Calculated properties

DFT (HSE06) gives hexagonal cobalt monoxide an E_g (HSE06 starting point for G₀W₀) of 2.21 eV.